YHf4Mn5 (P4/mmm) was studied in DFT (PBEsol) (remark: another spin order may be lower), where its total magnetic moment per formula unit equals 4.83 μB.
ScSeS (P-1) was studied in r2SCAN meta-GGA, where its total spin moment per formula unit equals 0.00 μB.
Sc3Co4Al (P4/mmm, no. 123) was studied in r2SCAN meta-GGA, where its net moment per formula unit equals 0.00 μB.
Within r2SCAN meta-GGA, Ca2Zn5Ge (Cmcm, no. 63) is found to have a total magnetic moment of 0.00 μB per formula unit.
Within r2SCAN+U, Mg30MnVO32 (P4/mmm, no. 123) (remark: the magnetic order is undecided) is found to have a net moment per formula unit of 2.00 μB.
BaSr3Te2Se2 (R-3m, no. 166) was studied in r2SCAN meta-GGA, where its magnetic moment equals 0.00 μB per formula unit.
Within r2SCAN meta-GGA, Ag2HgGeTeSe3 (P1, no. 1) is found to have a M_tot of 0.00 μB per formula unit.
Within r2SCAN meta-GGA, beta-ZnC2O4 is found to have a magnetic moment of 0.00 μB/formula unit.
Within r2SCAN meta-GGA, Fe5AlSi4 (P21) is found to have a total spin moment of 6.36 μB per formula unit.
NaTl3V2Cl9 (C2/m, no. 12) was studied in r2SCAN+U+rVV10, where its net moment equals 0.00 μB/formula unit.
Within DFT (PBEsol), CoAu4 (P-1) is found to have a net magnetic moment of 0.00 μB/formula unit.
Ta3SiN (Cmcm, no. 63) was studied in r2SCAN meta-GGA, where its net moment per formula unit equals 0.00 μB.
CsCu3O2 (C2/c, no. 15) was studied in r2SCAN meta-GGA, where its total spin moment per formula unit equals 0.00 μB.
Within HSE06 hybrid DFT, ZnGaAlAs2Se (P3m1, no. 156) is found to have a total spin moment per formula unit of 0.00 μB.
Ti2SnO6 (P-421m, no. 113) was studied in r2SCANh, where its net magnetic moment equals 0.00 μB/formula unit.
Within HISS, PuIn3 (P4/mmm) (remark: not the ground state) is found to have a magnetic moment of 0.00 μB per formula unit.
ZnInGaS4 (I-4, no. 82) was studied in r2SCAN meta-GGA, where its magnetic moment equals 0.00 μB per formula unit.
Within DFT (PBE), paradamite (Zn2(AsO4)(OH)) is found to have a total spin moment of 0.00 μB/formula unit.
Within r2SCAN meta-GGA, Sc3MoN5 (P2/m, no. 10) is found to have a net magnetic moment of 0.00 μB per formula unit.
Within r2SCAN meta-GGA, FeMo3S4 (P-1, no. 2) is found to have a total magnetic moment per formula unit of 0.00 μB.
LuMgCo2B8 (Amm2, no. 38) was studied in r2SCAN meta-GGA (remark: the magnetic order is undecided), where its total spin moment equals 0.79 μB/formula unit.
Ca2MnO4 (Cmce, no. 64) was studied in r2SCAN meta-GGA, where its net moment per formula unit equals 0.00 μB.
CrNbO5 (C2, no. 5) was studied in r2SCAN+U+rVV10, where its net moment per formula unit equals 0.00 μB.
Within PBEsol+SOC, MnCoLi2 (P4/mmm, no. 123) (remark: another spin order may be lower) is found to have a total spin moment of 3.93 μB per formula unit.